| Compound | Space group | Method | Unit cell volume (9 atoms) [Å³] |
|---|---|---|---|
| LaPtSbO₆ | P312 | SevenNet-l3i5 (machine-learned potential) | 129.1 |